Calculated properties

crystal	space group	functional	result
BLa2Pt8	Amm2	DFT (r2SCAN)	Fermi-level DOS including spin-orbit effects 0.34 per eV per atom; binding energy per atom relative to free atoms (SOC included) 5.88 eV/atom
Au4Sb2Sn	C2/c	DFT (r2SCAN)	Fermi-level DOS including spin-orbit effects 0.32 per eV per atom
AuNpO8Pb2	C2/m	DFT (r2SCAN)	Fermi-level DOS including spin-orbit effects 0.17 per eV per atom
MgTaNi14	P4/mmm	DFT (r2SCAN)	Fermi-level DOS including spin-orbit effects 0.93 per eV per atom; binding energy per atom relative to free atoms (SOC included) 4.65 eV/atom
Ge2Pt7Zr	I4/mmm	DFT (r2SCAN)	Fermi-level DOS including spin-orbit effects 0.26 per eV per atom
Y2TeSe	P63/mmc	r2SCAN+rVV10	Fermi-level DOS including spin-orbit effects 0.27 per eV per atom
BaPtZn2P	I4mm	DFT (r2SCAN)	Fermi-level DOS including spin-orbit effects 0.31 per eV per atom
HfSc2Se4	Cmmm	DFT (r2SCAN)	Fermi-level DOS including spin-orbit effects 0.47 per eV per atom
In9Ir2	P2_1/c	DFT (r2SCAN)	Fermi-level DOS including spin-orbit effects 0.26 per eV per atom
CaCuGa2Pt	I-4m2	DFT (r2SCAN)	Fermi-level DOS including spin-orbit effects 0.46 per eV per atom
La2AuAl	P21/m	DFT (r2SCAN)	Fermi-level DOS including spin-orbit effects 0.68 per eV per atom
Ga3La2Pt	Fmmm	DFT (r2SCAN)	Fermi-level DOS including spin-orbit effects 0.79 per eV per atom
BiPd3Se	Imma	DFT (r2SCAN)	Fermi-level DOS including spin-orbit effects 0.54 per eV per atom
AmClCu6O8	Fm-3m	DFT (r2SCAN)	Fermi-level DOS including spin-orbit effects 0.05 per eV per atom
Ru2SbTe3	Pm	DFT (r2SCAN)	Fermi-level DOS including spin-orbit effects 0.28 per eV per atom
Pr5Bi3	P63/mcm	r2SCAN+rVV10	Fermi-level DOS including spin-orbit effects 0.83 per eV per atom
Pt3Sb	I4/mmm	DFT (r2SCAN)	Fermi-level DOS including spin-orbit effects 0.18 per eV per atom
Al2Pd5Yb	I4/mmm	DFT (r2SCAN)	Fermi-level DOS including spin-orbit effects 0.93 per eV per atom
zinc monoantimonide	Imm2	r2SCAN+rVV10	Fermi-level DOS including spin-orbit effects 0.24 per eV per atom
Sr3Au8Sn3	Pnnm	DFT (r2SCAN)	Fermi-level DOS including spin-orbit effects 0.30 per eV per atom
TlCrBr3	Pm-3m	r2SCAN+U+rVV10	Fermi-level DOS including spin-orbit effects 0.16 per eV per atom
In2TaTi5	I4/mmm	DFT (r2SCAN)	Fermi-level DOS including spin-orbit effects 0.68 per eV per atom
ordered W0.1Mo0.9	P4/mmm	DFT (r2SCAN)	Fermi-level DOS including spin-orbit effects 0.53 per eV per atom
AcOSbSe2	P4/nmm	r2SCAN+rVV10	Fermi-level DOS including spin-orbit effects 0.00 per eV per atom